{"formula": "C6H4CsNO3", "sg": "P21/c, #14", "case": "substitutional F impurity at the O site, site 4e at 0.14 0.49 0.16", "xc": "r²SCAN+rVV10 with HSE06 band edges", "remark": "further charges may be stable", "0–0 transition energy for hole capture starting from charge state 0 [eV]": 1.92, "structural relaxation energy after a defect of charge 0 captures a hole [eV]": 0.60, "mean phonon energy Eph for capture of a hole by the 0 charge state [meV]": 155, "classical hole capture barrier (q = 0) [eV]": 0.73, "vertical emission energy for radiative hole capture by the 0 state [eV]": 1.32}
{"formula": "BiSF", "sg": "P3m1", "xc": "r²SCAN+rVV10", "Bi 6s orbital occupancy per atom": 1.9, "mean energy of the filled bismuth 6s states measured from the valence band edge [eV]": -9.18, "Bi 6p orbital occupancy per atom": 1.6, "mean energy of the filled bismuth 6p states measured from the valence band edge [eV]": -3.21, "S 3p orbital occupancy per atom": 4.6, "mean energy of the filled sulfur 3p states measured from the valence band edge [eV]": -1.57}
{"formula": "Mg2Rh", "sg": "Cmcm, #63", "xc": "r²SCAN", "intensity reflection coefficient at 450 nm [%]": 47, "intensity reflection coefficient at 550 nm [%]": 56, "intensity reflection coefficient at 633 nm [%]": 62, "intensity reflection coefficient at 650 nm [%]": 63}
{"formula": "ZrPdP", "sg": "Pnma, #62", "xc": "r²SCAN", "volume [A^3/atom]": 15.9}
{"formula": "MgNi6Al8", "sg": "R-3, #148", "xc": "r²SCAN", "N_3d(EF) of Ni in states/(eV·Ni atom)": 0.25, "N_3p(EF) of Al in states/(eV·Al atom)": 0.22}
{"formula": "Sc3N2", "sg": "R-3m, #166", "xc": "r²SCAN", "logarithmic volume derivative of the magnetic moment": 0.19, "bulk modulus (K) [GPa]": 120}
{"formula": "MgCu2-type HoAl2", "case": "+3.6% uniaxial strain along [001]", "xc": "GGA-PBEsol", "remark": "not the ground state", "volume [A^3/atom]": 20.0}
{"formula": "Sc2.5Zr2.5Sn3", "sg": "P63/mcm, #193", "case": "random mixed crystal", "xc": "r²SCAN", "volume [A^3/atom]": 23.0}
{"formula": "CsNO3(11-20) surface", "sg": "R3m, #160", "xc": "r²SCAN+rVV10", "E_surf [J m⁻²]": 0.27}
{"formula": "Na2LiAu3C6", "sg": "R32", "xc": "GGA-PBEsol", "average electron effective mass [m_e]": 0.31}
{"formula": "CaLa2Ni2", "sg": "Cmmm, #65", "xc": "GGA-PBEsol", "volume [A^3/atom]": 25.4}
{"formula": "KEu(SeO3)2", "sg": "C2/c, #15", "xc": "r²SCAN", "net magnetization [T]": 0.43}